First-principles data

r2SCAN predicts that Zn at an interstitial site (Zn_i) in Nb2O3 (C2/c) has a Zn–host binding energy for a single guest atom of -3.83 eV, an insertion voltage for a single Zn atom of -1.92 V, a volume change on inserting one Zn atom of 12.9 Å³ and a ΔM_tot of the cell on adding one Zn atom of 0.00 μ_B.
r²SCAN+rVV10 predicts that PoTe (Fm-3m) has a net spin moment of 0.00 Bohr magnetons per atom.
r²SCAN+rVV10 with HSE06 band edges gives a native Al interstitial (Al_i) in ordered In0.5Al0.5As (R3m) (at the chemical potential limit most favorable to the defect) (remark: further charges may be stable) a defect formation energy with EF halfway between the VBM and CBM of 3.08 eV.
PBEsol gives PbTiF6 (Fm-3m) (+3% uniaxial strain along [001]) a static dielectric constant κ of 19.1.
r²SCAN with HSE06 band edges predicts that interstitial O in Ag2W2O7 (P-1) has a lattice relaxation energy for electron capture by the 0 charge state of 0.62 eV, a mean phonon energy Eph for capture of an electron by the 0 charge state of 49 meV and a Huang–Rhys factor S (lower bound, electron capture, q = 0) of 12.8.
HSE06 predicts that Ba3NiTa2O9 (P-3m1) has a calculated E_gap of 4.94 eV.
DD-r²SCANH with spin-orbit coupling predicts that CsCu3Se2 (C2/m) has a calculated E_gap of 1.28 eV.
PBEsol gives Ni3PdRu4Bi8 (P-3m1) a density of states within about 0.4 eV of the Fermi energy of 0.688 states/eV per atom.
r²SCAN+rVV10 predicts that ZnInGaTe2S2 (C2) has a calculated E_gap of 1.35 eV.
r²SCAN + spin-orbit coupling predicts that Co3Si (Pm-3m) has a m_orb(Co) for M ∥ a of 0.051 μ_B.
r²SCAN with HSE06 band edges predicts that K on Ba's site in Ba2Mg(BO3)2 (R-3m) (remark: further charges may be stable) has a no. of unpaired electrons for defect charge 0 of 1 and a no. of unpaired electrons for defect charge -1 of 0.00.
r²SCAN+rVV10 gives Al2O3(0001) (corundum type) with an Os(0001) overlayer (remark: this method failed a lab check: a work of adhesion's change between two substrates) a work of separation of 1.04 J m-2, a work of adhesion (lesser of the work of separation and twice the metal surface energy) of 1.04 J m-2 and a contact angle of 136 °.
r2SCAN predicts that RbPt2S3 (R-3m) (300 K) has a median phonon group velocity (heat-carrying modes, minimum-κ direction) of 1.1 km s⁻¹ and a median lifetime of phonons carrying heat along the worst-conducting direction of 21 ps.
PBEsol predicts that BaIrRhC2 (I-4m2) (remark: doubtful: two programs disagree under PBEsol) has an enthalpy of formation of 0.09 eV atom⁻¹.
r2SCAN gives Mg4Cu2Ga3 (C2/m) a V/N of 17.4 Å³ per atom.
r²SCAN+rVV10 gives non-crystalline Te-As (39 at.% As, balance Te) (remark: a learned potential made the glass) a volumetric mass density of 5.435 g cm⁻³, an average coordination number Z of 2.50, an average nearest-neighbor bond length of 2.673 Å and an E_form of 0.118 eV atom⁻¹.
r²SCAN + spin-orbit coupling gives electrons in Bi2O2(SO4) (C2/c) a 300 K Seebeck coefficient when doped to 1e+18 carriers per cubic centimeter of -524 μV K⁻¹, a 300 K Seebeck coefficient when doped to 1e+19 carriers per cubic centimeter of -328 μV K⁻¹, a 300 K Seebeck coefficient when doped to 1e+20 carriers per cubic centimeter of -151 μV K⁻¹ and a 300 K Seebeck coefficient when doped to 1e+21 carriers per cubic centimeter of -59 μV K⁻¹.
HSE06 predicts that AmBr2 (Pnma) has a calculated E_gap of 2.27 eV.
r2SCAN gives La3RhAu2 (C2/m) an Au 5d electron count per atom (filled states) of 9.6 and a band center ε_5d − EF of occupied Au states of -5.13 eV.
r²SCAN shifted to the HSE06 gap gives NpCm2O6 (P-3m1) a calculated energy difference ΔE (absorption onset minus band gap) of 0.00 eV, a direct optical absorption onset E_onset at 10 μm⁻¹ of 2.02 eV, an α_dir(589 nm) of 22 per μm and an ideal solar cell efficiency η (thickness L = 0.5 μm, direct absorption) of 23.0 %.
r²SCAN+U predicts that Mn2CrO4 (P-1) has a Mn 3d electron count per atom (filled states) of 5.0, a centre of gravity of the occupied Mn 3d states with respect to the top of the valence band of -3.39 eV, a Cr 3d electron count per atom (filled states) of 4.1, a centre of gravity of the occupied Cr 3d states with respect to the top of the valence band of -2.72 eV, an O 2p electron count per atom (filled states) of 5.1 and a centre of gravity of the occupied O 2p states with respect to the top of the valence band of -4.22 eV.
r2SCAN predicts that YZrB4 (Immm) has a calculated E_gap of 0.00 eV.
r²SCAN with HSE06 band edges predicts that a Mg monovacancy (V_Mg) in MgAs2 (I4122) (at the chemical potential limit most favorable to the defect) (remark: further charges may be stable) has a defect formation energy with EF halfway between the VBM and CBM of 2.02 eV.
r²SCAN+rVV10 gives a BP(110)/hexagonal Si3N4(10-10) stack a work of separation of 2.24 J m-2, a shortest interatomic distance across the interface of 1.55 Å and an interface dipole (ID) of -0.0655 eV.